DFT results

formula	symmetry	method	remark	result
CrCoAs	P-62m	DFT-PBE	-	volume of the unit cell (Z = 3) 116.6 Å³
calcium manganese iridium silicide (Ca2MnIrSi2)	P21/m, No. 11	DFT-r2SCAN	-	volume of the unit cell 232.4 Å³; number of atoms in the cell 12
calcium gold vanadium oxide (Ca3AuV12O32)	P1, No. 1	DFT-HSE06	-	volume of the unit cell 661.4 Å³; number of atoms in the cell 48; volume per atom 13.78 Å³
CoCrO3	R-3	DFT-PBEsol	-	unit cell volume (hexagonal axes) 266.4 Å³; number of atoms in the cell 30
copper(II) metavanadate	P-1, No. 2	r²SCAN+U+rVV10	-	volume of the conventional unit cell (18 atoms) 239.6 Å³
K3Na2I3Br2	I4/mmm	r²SCAN+rVV10	-	cell volume (20 atoms) 793.4 Å³
silver gold selenide (AgAuSe)	P63/mmc, No. 194	DFT-PBEsol	-	unit cell volume 113.7 Å³; number of atoms in the cell 6
RuPd2Al3 intermetallic	P4/mmm, No. 123	DFT-r2SCAN	-	volume of the conventional unit cell 82.94 Å³; number of formula units Z 1
Rb2TeSe2	Cmc21	DFT-r2SCAN	-	unit cell volume 718.5 Å³; number of formula units Z 4
potassium copper chloride (K4CuCl5)	C2/m, No. 12	DFT-r2SCAN	-	volume of the unit cell (20 atoms) 617.0 Å³
CsLuHg4	P6/mmm	DFT-r2SCAN	-	unit cell volume (6 atoms) 185.9 Å³
hafnium zirconium titanium sulfide (HfZrTiS6)	P3m1, No. 156	rVV10	-	unit cell volume 196.5 Å³; number of formula units Z 1
Ba6Pd2Au intermetallic	C2/m, No. 12	r²SCAN+rVV10	-	unit-cell volume 815.0 Å³; number of formula units Z 2
CrB-type nickel monoboride	-	revPBE	-	unit-cell volume (Z = 4) 65.76 Å³
barium copper chloride (BaCu2Cl6)	P21, No. 4	r²SCAN+rVV10	-	cell volume 473.4 Å³; number of atoms in the cell 18
lanthanum nickel gallium germanide (La2Ni4GaGe3)	P-4m2, No. 115	DFT-r2SCAN	-	volume of the conventional unit cell (10 atoms) 171.0 Å³
chromium aluminum nitride (Cr3AlN2)	P63/mmc, No. 194	SevenNet-l3i5 (machine-learned potential)	-	unit-cell volume 129.2 Å³; number of formula units Z 2
elemental iron	Fm-3m, No. 225	DFT-PBE	doubtful	cell volume V (4 atoms) 41.42 Å³
Cs2ZnSiTe4	C222, No. 21	DFT-r2SCAN	-	conventional cell volume (16 atoms) 578.7 Å³
tantalum aluminum fluoride (TaAlF5)	C2/m, No. 12	DFT-r2SCAN	-	volume of the conventional unit cell 170.1 Å³; number of atoms in the cell 14
NaO2Cl	C2/c, No. 15	DFT-HSE06	-	unit cell volume 249.2 Å³; number of formula units Z 4; volume per atom 15.57 Å³
Cu2HgGeS2Se2	C2, No. 5	PET-OMat-S+D3(BJ) (machine-learned potential)	-	unit-cell volume 339.3 Å³; number of atoms in the cell 16; volume per atom 21.21 Å³
Ta7Ni intermetallic	I4/mmm, No. 139	DFT-r2SCAN	-	volume of the conventional unit cell (16 atoms) 274.7 Å³
FeCo5	Cm	EAM (force field)	-	unit cell volume (Z = 2) 133.9 Å³
strontium gold platinum silicide (SrAuPtSi2)	I-4m2, No. 119	TM	-	volume of the conventional unit cell (Z = 2) 186.6 Å³
barium zirconium tungsten oxide (Ba24Zr5WO36)	P-3, No. 147	DFT-r2SCAN	-	unit-cell volume (66 atoms) 1207 Å³; volume per atom 18.29 Å³
yttrium scandium oxide (YSc3O6)	R3, No. 146	SevenNet-0 (machine-learned potential)	-	volume of the unit cell (hexagonal axes) 391.3 Å³; number of formula units Z 3; volume per atom 13.04 Å³
gallium aluminum arsenide (Ga3Al2As5)	R3m, No. 160	DFT-PBE	-	conventional cell volume (hexagonal axes) 708.7 Å³; number of formula units Z 3
HfZrS2Se2	Cm, No. 8	PBE+D3(BJ)	-	cell volume (12 atoms) 275.7 Å³
CuCo2Al3 intermetallic	I4/mmm, No. 139	DFT-PBEsol	-	unit cell volume (Z = 4) 282.3 Å³
AlB4Sb3As2	R3m, No. 160	SCAN	-	conventional cell volume (hexagonal axes, Z = 3) 543.3 Å³
lanthanum osmium arsenide (LaOsAs2)	Pmma, No. 51	DFT-r2SCAN	-	unit cell volume 348.3 Å³; number of atoms in the cell 16